Simulation summary

Task: estimate the DFT-r2SCAN result for Nb$_{2}$VGa$_{2}$ (P4/mbm).
Answer: plasma frequency ω$_{p}$ 3.15 eV, root-mean-square Fermi velocity 3.76 ×10⁵ m/s, product of resistivity and mean free path 19.7 ×10⁻¹⁶ Ω m², minimum plasma frequency 2.69 eV, ħω_p (max) 3.91 eV and ρ$_{0λ}$ along the best axis 13.2 ×10⁻¹⁶ Ω m²

Q: What does DFT-r2SCAN give for LaCe2RhPd2Pb3 (Amm2)?
A: The electronic density of states at the Fermi level N(E$_{F}$) is 0.53 per eV per atom.

Task: estimate the DFT-r2SCAN result for Nb$_{2}$In (P$\bar{3}$m1).
Answer: theoretical density 8.73 g cm⁻³, cohesive energy of the solid 5.06 eV per atom and DOS at the Fermi level 0.939 per eV per atom

Q: What does r2SCAN+rVV10 shifted to the HSE06 gap give for GaSe (P-6m2)?
A: The calculated absorption onset relative to the band gap is 0.25 eV, the photon energy hν at the 10 per micron onset of direct absorption is 3.58 eV, the optical absorption coefficient for vertical transitions at a wavelength of 589 nm is 1.0 per μm and the η$_{max}$ of an ideal 0.5 μm thick solar cell (direct transitions only) is 17.9 %.

Q: What does DFT-r2SCAN give for Ge$_{2}$ON$_{2}$ (Imm2) (for T = 300 K)?
A: The cubic force at classical thermal amplitudes (% of harmonic) is 13, the percentage contribution of four-phonon processes to the scattering of heat-carrying phonons is 5 and the percentage contribution of tunneling to thermal conductivity is 0.00.

Task: estimate the PET-OMAD-S (machine-learned potential) result for VMoN (P4/nmm).
Answer: E$_{f}$ -0.8 eV per atom

Q: What does DFT-r2SCAN give for a SnMoO$_{4}$(100) slab (I4$_{1}$md) (O-terminated, with SnMoO$_{2}$ beneath)?
A: The out-of-plane displacement of outer oxygen atoms (positive away from the slab centre) is -0.02 Å.

Task: estimate the DFT-r2SCAN result for a neutral O vacancy in K6CuSi2O8 (P-1) (site 2i at 0.25 0.73 0.99, O-rich).
Answer: formation energy without structural relaxation 5.18 eV and net magnetic moment change Δμ 0.0 Bohr magnetons